Q: What does DFT (PBEsol) give for YCuS$_2$ (C2/m, #12)?
A: The unit cell volume is 315.7 Å³, the number of atoms in the cell is 16 and the volume per atom is 19.73 Å³.

Q: What does rVV10 give for ZrTiSe$_2$Te$_2$ (P2/m, #10)?
A: The unit cell volume is 163.1 Å³ and the number of formula units Z is 1.

Q: What does r²SCAN+rVV10 give for GaVSi$_7$O$_{18}$ (P1, #1)?
A: The unit cell volume (27 atoms) is 344.2 Å³.

Task: estimate the DFT (r2SCAN) result for ZrAlNi6 (P4/mmm).
Answer: unit cell volume (8 atoms) 95.04 Å³

Q: What does DFT (PBEsol) give for Fr$_2$Tl$_2$IBr$_3$ (Pm, #6)?
A: The unit cell volume (8 atoms) is 347.8 Å³.

Q: What does r²SCAN+U give for Mn$_2$O$_3$(OH) (Pm, #6)?
A: The unit cell volume (7 atoms) is 71.68 Å³.

Task: estimate the r²SCAN+rVV10 result for C14H15N3O5S2 (P1).
Answer: unit cell volume 781.6 Å³ and number of formula units Z 2

Task: estimate the r²SCAN+D4 result for NbMoSi$_4$P$_8$ (Pm, #6).
Answer: unit cell volume (Z = 1) 263.9 Å³